DFT results

Formula; Symmetry; Method; Energy of mixing from CrB and MoB in the Cmcm structure [meV/atom]
Cr3MoB4; Cm; RPA@r2SCAN; 32.15